DFT results

Q: What does DFT-r2SCAN give for BaLaS2F (space group P4/nmm)?
A: The cell volume V (Z = 2) is 260.9 Å³.

Task: estimate the DFT-r2SCAN result for Al5Ga2 (space group P-3m1).
Answer: cell volume V (7 atoms) 114.6 Å³ and volume per atom 16.37 Å³